r2SCAN predicts that Ag2BAsS4 in Pmn21 has an electron density of states mass of 2.1 m_e, an effective density of conduction states at 300 K of 7.4e+19 per cm³, a distance to the next conduction band of 0.06 eV, a hole mass of 0.97 m_e, a hole density of states mass of 2.6 m_e and an effective density of valence states at 300 K of 1e+20 per cm³.
r2SCAN+rVV10 gives rubidium actinium sulfide (RbAcS2) in R-3m an electron mass (in the ab plane) of 0.58 m_e and an electron mass (along c) of 0.63 m_e.